- monoclinic K<sub>2</sub>La<sub>2</sub>PaSe<sub>6</sub> in No. 12: r2SCAN+rVV10 quadrupole coupling size (La) 27.7 MHz, highest NQR line (La) 5.93 MHz
- Hf2Ti4TaNb2 in P-1: r2SCAN quadrupole coupling size (Ta) 872 MHz, highest NQR line (Ta) 167 MHz, field gradient Vzz (Nb) -5.20 ×10²¹ V/m², field gradient's asymmetry (Nb) 0.61, quadrupole coupling size (Nb) 40.3 MHz, highest NQR line (Nb) 6.50 MHz
- orthorhombic sodium aluminum iodide in No. 62: r2SCAN+rVV10 quadrupole coupling size (Al) 1.85 MHz, highest NQR line (Al) 0.491 MHz
- rhombohedral Li<sub>3</sub>Sc<sub>3</sub>TiSe<sub>8</sub> in No. 166: r2SCAN quadrupole coupling size (Sc) 1.74 MHz, highest NQR line (Sc) 0.371 MHz, field gradient Vzz (Ti) -0.61 ×10²¹ V/m², field gradient's asymmetry (Ti) 0.00, quadrupole coupling size (Ti) 3.65 MHz, highest NQR line (Ti) 0.782 MHz
- cubic Ca<sub>4</sub>Bi<sub>3</sub> in No. 220: r2SCAN+rVV10 quadrupole coupling size (Bi) 119 MHz, highest NQR line (Bi) 19.9 MHz
- orthorhombic TiNbCo in No. 63: r2SCAN quadrupole coupling size (Nb) 7.13 MHz, highest NQR line (Nb) 1.16 MHz, field gradient Vzz (Co) -2.13 ×10²¹ V/m², field gradient's asymmetry (Co) 0.09, quadrupole coupling size (Co) 21.7 MHz, highest NQR line (Co) 4.64 MHz
- monoclinic LiAm<sub>2</sub>RuO<sub>6</sub> in No. 14: r2SCAN quadrupole coupling size (Ru) 22.4 MHz, highest NQR line (Ru) 5.96 MHz
- tetragonal copper magnesium tin selenide in No. 121: r2SCAN quadrupole coupling size (Mg) 0.444 MHz, highest NQR line (Mg) 0.133 MHz, field gradient Vzz (Sn) 0.192 ×10²¹ V/m², field gradient's asymmetry (Sn) 0.00, field gradient Vzz (Se) 27.0 ×10²¹ V/m², field gradient's asymmetry (Se) 0.08
- C12H20N2NiO12 in P-1: r2SCAN+U+rVV10 quadrupole coupling size (Ni) 10.2 MHz, highest NQR line (Ni) 5.31 MHz
- orthorhombic HfZrP<sub>2</sub>S<sub>2</sub> in No. 44: r2SCAN quadrupole coupling size (Zr) 8.43 MHz, highest NQR line (Zr) 2.49 MHz, field gradient Vzz (P) 8.03 ×10²¹ V/m², field gradient's asymmetry (P) 0.45
- Cs2Rb3KH6 in C2/m: r2SCAN+rVV10 quadrupole coupling size (K) 0.858 MHz, highest NQR line (K) 0.429 MHz
- tetragonal Ca<sub>2</sub>ZnBiN in No. 123: r2SCAN quadrupole coupling size (Zn) 39.4 MHz, highest NQR line (Zn) 11.8 MHz, field gradient Vzz (Bi) -25.1 ×10²¹ V/m², field gradient's asymmetry (Bi) 0.00, quadrupole coupling size (Bi) 256 MHz, highest NQR line (Bi) 42.7 MHz
- rhombohedral Rb<sub>6</sub>SrBr<sub>8</sub> in No. 148: r2SCAN+rVV10 quadrupole coupling size (Sr) 1.38 MHz, highest NQR line (Sr) 0.231 MHz
- hexagonal VCrAlC in No. 187: r2SCAN quadrupole coupling size (Cr) 3.30 MHz, highest NQR line (Cr) 1.68 MHz, field gradient Vzz (C) 0.22 ×10²¹ V/m², field gradient's asymmetry (C) 0.78
- rhombohedral Ba<sub>4</sub>NiO<sub>6</sub> in No. 167: r2SCAN+U quadrupole coupling size (O) 8.11 MHz, highest NQR line (O) 2.42 MHz
- tetragonal TiCuGa<sub>2</sub> in No. 123: r2SCAN quadrupole coupling size (Cu) 14.8 MHz, highest NQR line (Cu) 7.38 MHz, field gradient Vzz (Ga) 7.69 ×10²¹ V/m², field gradient's asymmetry (Ga) 0.46, quadrupole coupling size (Ga) 31.8 MHz, highest NQR line (Ga) 16.4 MHz
- tetragonal SrCu<sub>4</sub>Si<sub>2</sub> in No. 140: r2SCAN quadrupole coupling size (Cu) 13.1 MHz, highest NQR line (Cu) 6.55 MHz, field gradient Vzz (Si) -2.58 ×10²¹ V/m², field gradient's asymmetry (Si) 0.77
- trigonal La<sub>3</sub>Ga<sub>5</sub>TaO<sub>14</sub> in No. 150: r2SCAN quadrupole coupling size (Ta) 2722 MHz, highest NQR line (Ta) 583 MHz
- orthorhombic Ba<sub>2</sub>ZrSeS<sub>3</sub> in No. 71: r2SCAN+rVV10 quadrupole coupling size (Zr) 15.6 MHz, highest NQR line (Zr) 4.62 MHz, field gradient Vzz (Se) -2.50 ×10²¹ V/m², field gradient's asymmetry (Se) 0.03
- orthorhombic HfZr<sub>14</sub>Nb in No. 38: r2SCAN quadrupole coupling size (Nb) 31.2 MHz, highest NQR line (Nb) 5.20 MHz
- Au2Zn2In in P4/mbm: r2SCAN quadrupole coupling size (In) 74.8 MHz, highest NQR line (In) 12.5 MHz
- orthorhombic KMgRhF<sub>6</sub> in No. 74: r2SCAN quadrupole coupling size (Mg) 8.94 MHz, highest NQR line (Mg) 2.68 MHz, field gradient Vzz (Rh) 4.72 ×10²¹ V/m², field gradient's asymmetry (Rh) 0.35
- trirutile manganese(II) antimonate: r2SCAN+U quadrupole coupling size (Sb) 49.0 MHz, highest NQR line (Sb) 14.5 MHz
- trigonal Gd<sub>2</sub>HfN<sub>3</sub> in No. 164: r2SCAN quadrupole coupling size (Hf) 545 MHz, highest NQR line (Hf) 117 MHz